Computed values

r²SCAN+rVV10 gives glassy Si2N2O (remark: a learned potential made the glass) a density of 2.84 g/cm³. r²SCAN predicts that the Re(Nb) defect (12-fold site) in Nb5Te4 (space group No. 87) (1 of 25 replaced) has a lattice constant a of 10.36 Å, a lattice constant c of 3.909 Å and a change in volume per atom of 5.141 %. r²SCAN+rVV10 predicts that the I4/mmm In(101)/F-43m BAs(111)B interface (remark: this method failed a lab check: work of separation) has a work of separation of 1.47 J/m². HSE gives MnFe3Ni12 (space group P4/mmm) (on the lattice of MnPd3Ni12) a density of states within about 0.4 eV of the Fermi level of 0.175 states/eV per atom, a spin polarisation near the Fermi level of 28.48 % and a largest spin moment on one atom of 4.085 μB. r²SCAN gives AlCu2 (space group No. 12) a density of 6.840 g/cm³, a mean distance to the nearest neighbour of 2.518 Å, a lattice constant a of 9.244 Å, a lattice constant b of 2.847 Å, a lattice constant c of 5.999 Å and a β of the conventional cell of 108.6 °. r²SCAN predicts that IrBaNaH6 (space group No. 216) has a powder d of 5.18 pm/V, a largest d with pump and harmonic polarised alike of 7.08 pm/V, a refractive index of 1.864 and a Miller ratio of 0.342 pm/V. r²SCAN+rVV10 shifted to the HSE06 gap gives NaBiTeS (space group R3m) a calculated onset above band gap of 0.12 eV, an onset of direct absorption at 10 per μm of 2.41 eV, a direct absorption at 589 nm of 0.00 per μm and an efficiency of an ideal solar cell 0.5 μm thick by direct absorption of 18.5 %. r²SCAN shifted to the HSE06 gap gives ScAlB2O6 (space group No. 148) a refractive index at 589 nm (across c) of 1.81 and a refractive index at 589 nm (along c) of 1.75.